crystal, space group, method, absorptive part ε2 of the interband dielectric function averaged from 800 to 2500 nm
TaCoGa5, P4/mmm, DFT (r2SCAN), 31
Nb2RhIr5, Pbam, DFT (r2SCAN), 30
RhPt3Ge2, No. 26, DFT (r2SCAN), 34
V3C2, No. 63, DFT (r2SCAN), 43